Formula & Space group & Functional & Result \\
\hline
ScZr2N3 & P63mc & r2SCAN & cell volume 142.1 Å³; number of atoms in the cell 12 \\
strontium tin oxide & Imma & PBEsol+D3(BJ) & unit-cell volume 261.5 Å³; number of atoms in the cell 20 \\
rutile vanadium(IV) oxide & - & PBE & volume of the conventional unit cell 59.72 Å³; number of formula units Z 2 \\
PbSn & Pm-3m & PBE & unit cell volume (2 atoms) 60.16 Å³ \\
Ba2Sr3Ta2Nb2O15 & P3m1 & SevenNet-l3i5+D3(BJ) (machine-learned potential) & volume of the unit cell (24 atoms) 335.2 Å³; volume per atom 13.97 Å³ \\
half-Heusler LuNiSb & - & PBEsol & unit-cell volume (Z = 4) 236.5 Å³; volume per atom 19.71 Å³ \\
Cd3Nb2O8 & C2/m & BLYP & volume of the unit cell 401.2 Å³; number of atoms in the cell 26 \\
Na2PtS2 & Immm & PET-OMat-S+D3(BJ) (machine-learned potential) & unit cell volume (10 atoms) 191.1 Å³ \\
SrNb2Cu2 & I4/mmm & r²SCAN+SOC & cell volume 200.1 Å³; number of formula units Z 2 \\
Mg6Pd10Cu & P-31m & r2SCAN & unit cell volume 263.7 Å³; number of atoms in the cell 17 \\
Ba4Lu6O13 & Iba2 & r2SCAN & cell volume V 1524 Å³; number of formula units Z 4; volume per atom 16.56 Å³ \\
Li2CuSn & F-43m & r2SCAN & cell volume V 245.0 Å³; number of formula units Z 4 \\